First-principles data

* intermetallic Li2PdPt in R3m: r2SCAN, for the best-conducting or the mean polarisation ħω_p of the lowest plasmon (most conductive polarisation or polarisation average) 8.98 eV
* intermetallic LiCuAl in Imma: r2SCAN, for the best-conducting or the mean polarisation ħω_p of the lowest plasmon (most conductive polarisation or polarisation average) 12.87 eV
* Ti4AlSiC2 in P-6m2, wavelength: 532, thickness: 10: PBEsol, for the best-conducting or the mean polarisation ħω_p of the lowest plasmon (most conductive polarisation or polarisation average) 16.63 eV
* LiRaPo3 in Cmcm: r2SCAN+rVV10, for the best-conducting or the mean polarisation ħω_p of the lowest plasmon (most conductive polarisation or polarisation average) 2.66 eV
* intermetallic MgMoPt in F-43m: r2SCAN, for the best-conducting or the mean polarisation ħω_p of the lowest plasmon (most conductive polarisation or polarisation average) 7.79 eV
* yttrium silver silicide (Y3Ag4Si4) in Immm: r2SCAN, for the best-conducting or the mean polarisation ħω_p of the lowest plasmon (most conductive polarisation or polarisation average) 14.53 eV
* niobium triselenide (NbSe3) in P21/m: r2SCAN, for the best-conducting or the mean polarisation ħω_p of the lowest plasmon (most conductive polarisation or polarisation average) 20.50 eV
* palladium aluminum silicide (Pd4Al5Si3) in P-43m, wavelength: 585, thickness: 10: PBEsol, for the best-conducting or the mean polarisation ħω_p of the lowest plasmon (most conductive polarisation or polarisation average) 2.15 eV